According to r²SCAN, tetragonal GaZn6Cu [P4/mmm] has an average partial charge on copper by Bader partitioning of -0.18 e, an average partial charge on zinc by Bader partitioning of 0.05 e and an average partial charge on gallium by Bader partitioning of -0.14 e.

At the r²SCAN level, orthorhombic Ir6Sc3Si5 [Pmmn] shows an average partial charge on scandium by Bader partitioning of 1.65 e, an average partial charge on iridium by Bader partitioning of -1.59 e and an average partial charge on silicon by Bader partitioning of 0.92 e.

According to r²SCAN+rVV10, monoclinic C10H20O6 [P2_1] has an average partial charge on carbon by Bader partitioning of 0.39 e, an average partial charge on hydrogen by Bader partitioning of 0.16 e and an average partial charge on oxygen by Bader partitioning of -1.16 e.

At the r²SCAN level, orthorhombic AgY2 [Pnma] shows an average partial charge on yttrium by Bader partitioning of 1.32 e and an average partial charge on silver by Bader partitioning of -2.65 e.

At the r²SCAN+rVV10 level, monoclinic CoCa2 [C2/m] shows an average partial charge on calcium by Bader partitioning of 0.97 e and an average partial charge on cobalt by Bader partitioning of -1.91 e.

At the r²SCAN+rVV10 level, RbNpS3 [Pm-3m] shows an average partial charge on rubidium by Bader partitioning of 0.85 e, an average partial charge on neptunium by Bader partitioning of 2.02 e and an average partial charge on sulfur by Bader partitioning of -0.95 e.

According to r²SCAN, hexagonal Ga3Ir2Ti3 [P-62m] has an average partial charge on titanium by Bader partitioning of 1.46 e, an average partial charge on iridium by Bader partitioning of -1.75 e and an average partial charge on gallium by Bader partitioning of -0.29 e.

According to r²SCAN, Sr2GaGe [Amm2] has an average partial charge on strontium by Bader partitioning of 1.32 e, an average partial charge on gallium by Bader partitioning of -1.07 e and an average partial charge on germanium by Bader partitioning of -1.56 e.

At the r²SCAN level, PdPt3Sb8 [R-3] shows an average partial charge on palladium by Bader partitioning of -0.53 e, an average partial charge on platinum by Bader partitioning of -0.88 e and an average partial charge on antimony by Bader partitioning of 0.40 e.

At the r²SCAN level, cubic Pd21Ce2Si6 [Fm-3m] shows an average partial charge on cerium by Bader partitioning of 1.63 e, an average partial charge on palladium by Bader partitioning of -0.43 e and an average partial charge on silicon by Bader partitioning of 0.96 e.

At the r²SCAN+rVV10 level, La6GeSi2Br3 [C2/m] shows an average partial charge on lanthanum by Bader partitioning of 1.45 e, an average partial charge on germanium by Bader partitioning of -1.96 e, an average partial charge on silicon by Bader partitioning of -1.99 e and an average partial charge on bromine by Bader partitioning of -0.92 e.

According to r²SCAN+rVV10, orthorhombic Ca5Te4Se [Immm] has an average partial charge on calcium by Bader partitioning of 1.48 e, an average partial charge on tellurium by Bader partitioning of -1.47 e and an average partial charge on selenium by Bader partitioning of -1.53 e.

At the r²SCAN level, V5S8 [C2/m] shows an average partial charge on vanadium by Bader partitioning of 1.53 e and an average partial charge on sulfur by Bader partitioning of -0.95 e.

According to r²SCAN, tetragonal SnCu3Pd4 [P4/mmm] has an average partial charge on palladium by Bader partitioning of -0.37 e, an average partial charge on copper by Bader partitioning of 0.22 e and an average partial charge on tin by Bader partitioning of 0.83 e.

At the r²SCAN level, monoclinic RuSrO3 [Cm] shows an average partial charge on strontium by Bader partitioning of 1.66 e, an average partial charge on ruthenium by Bader partitioning of 1.72 e and an average partial charge on oxygen by Bader partitioning of -1.13 e.

At the r²SCAN+rVV10 level, orthorhombic Bi3NiSr [Pmn2_1] shows an average partial charge on strontium by Bader partitioning of 1.38 e, an average partial charge on nickel by Bader partitioning of -0.33 e and an average partial charge on bismuth by Bader partitioning of -0.35 e.